Simulation summary

We ran r2SCAN meta-GGA on Ba3Pd2Zn4 [#12] and found that its E_form is -0.41 eV/atom.

When HfZr3Si8 [#2] is calculated with HSE06 hybrid DFT (remark: doubtful: it includes the strain energy of another functional's geometry), the E_form is -0.68 eV/atom.

We ran TM on ZnNi2Si2 [I4/mmm] and found that its E_form is -0.17 eV/atom.

When SrZrN2 [R-3m] is calculated with r2SCAN meta-GGA, the E_form is -1.56 eV/atom.